DFT results

Y5Fe2Se2 in Cmcm
functional: r²SCAN
enthalpy of formation: -0.8 eV/atom